{"compound": "hexagonal SnTi₄N₂O", "space_group": "P6̄m2, #187", "method": "PBEsol", "conventional cell volume (8 atoms) [Å³]": 94.15}
{"compound": "trigonal SnYRbBr₆", "space_group": "P312, #149", "method": "r2SCAN+SOC", "conventional cell volume [Å³]": 361.3, "number of formula units Z": 1}
{"compound": "rhombohedral Be₄NbC₃", "space_group": "R3̄m, #166", "method": "r²SCAN", "conventional cell volume (hexagonal axes) [Å³]": 190.1, "number of atoms in the cell": 24, "volume per atom [Å³]": 7.920}
{"compound": "orthorhombic Zr₂GeSiTe₈", "space_group": "Pmmm, #47", "method": "PBE", "conventional cell volume [Å³]": 382.6, "number of formula units Z": 1}